Computed values

Compound, Symmetry, System, Functional, Resistivity at 300 K [μΩ cm], lab value
hcp Mg, -, (0001) in-plane biaxial strain of +1.5%, GGA-PBEsol, 4.1, "unstrained Mg (P63/mmc): resistivity 4.46 μΩ cm (298 K, 99.80% pure)"
MoPt, Pmma, -, GGA-PBEsol, 21.1, -
zeta-Ti4N3, -, -, GGA-PBEsol, 54.3, -
Cu2Li2H, "R-3m, no. 166", -, r²SCAN, 5.8, -
CsCl-type AlIr, -, "biaxially strained by -1.5% in the (001) plane, cell otherwise fixed", r²SCAN, 3.2, -
L12 Al3Lu, -, -, r²SCAN, 7.0, -
ordered LaNiAs0.5P0.5, "P-6m2, no. 187", -, GGA-PBEsol, 36.8, -
B2 GaRu, -, -, GGA-PBEsol, 11.2, -